Compound; Space group; Functional; Remark; Result
zinc-blende Ge0.5Si0.5; F-43m, cubic; HSE06 with spin–orbit coupling; -; "intrinsic conductivity normalised by the relaxation time τ at 600 K 0.00043 ×10¹⁸ per Ω m s; intrinsic conductivity normalised by the relaxation time τ at 900 K 0.024 ×10¹⁸ per Ω m s"
B6Ba7O18Pd; R-3, rhombohedral; r²SCAN with spin–orbit coupling; The holes are so heavy that they may hop rather than move in bands, which the calculation assumes; intrinsic conductivity normalised by the relaxation time τ at 900 K 2.2e-05 ×10¹⁸ per Ω m s
Ag6AsS6Sb; R3, rhombohedral; r²SCAN with spin–orbit coupling; -; "intrinsic conductivity normalised by the relaxation time τ at 600 K 3.1e-05 ×10¹⁸ per Ω m s; intrinsic conductivity normalised by the relaxation time τ at 900 K 0.0032 ×10¹⁸ per Ω m s"
CaGeMg; Pnma, orthorhombic; r²SCAN with spin–orbit coupling; The undoped crystal's own electrons and holes change the coefficient by 10 μV/K or more up to 10¹⁸ per cm³ at 300 K, up to 10¹⁹ at 600 K and up to 10²⁰ at 900 K, and the second set's often at heavier doping and lower temperature too. Those values, of which some even have their sign reversed, hang on the gap, and on giving electrons and holes the same relaxation time. r2SCAN usually makes a gap too narrow. HSE06 gives these bands a gap of 0.27 eV; "intrinsic σ/τ along c at 600 K 0.96 ×10¹⁸ per Ω m s; intrinsic σ/τ along c at 900 K 3.2 ×10¹⁸ per Ω m s"